DFT results

r2SCAN predicts that orthorhombic RuMn₅V₆ (Immm) has an electronic density of states at the Fermi level N(E_F) of 0.50 per eV per atom.

r2SCAN+rVV10 with HSE06 band edges predicts that v_Ag in tetragonal Al₃AgAs₂Te₂ (P4̄m2) (in the growth that favours it most) has a defect formation energy at the valence band maximum (q = 0) of 0.18 eV and a defect formation energy at the valence band maximum (q = -1) of 0.28 eV.

HSE06 predicts that monoclinic Ga₂Ca₃As₄ (C2/c) has an average volume per atom of 24.4 Å^3/atom.

the study of adsorption in HSE06 (starting from r2SCAN's structures) predicts that a (001)-oriented surface of tetragonal In₂Ba₃O₆ (I4/mmm) has an E_ads of CO (HSE06) of -0.34 eV.

r2SCAN predicts that monoclinic TaLa₂LiO₆ (P2₁/c) (+1.2% shear strain between [100] and [010]) has an E_strain of 0.281 meV/atom and a shear stress of 0.582 GPa.

the study of a defect (r2SCAN, against HSE06's band edges) predicts that Cᵢ in tetragonal Mg₃BN₃ (P4/mmm) has a mid-gap defect formation energy in the most favourable chemical-potential limit of 2.79 eV and an interstitial E_f at E_F = E_g/2 (elemental chemical potential) of 2.79 eV.

SevenNet-0+D3(BJ) (machine-learned potential) gives monoclinic AuRbCsSb (P2₁/m) (remark: doubtful: it relaxed to a cell whose proportions differ from the given one's by over 8%) a heat of formation of -0.50 eV/atom.

r2SCAN gives tetragonal SnNbSc (I4/mmm) a bulk modulus of 100 GPa.